DFT results

With DFT (PBEsol), we obtain for WBiO4 (space group Pnc2) a unit cell volume (12 atoms) of 169.0 Å³.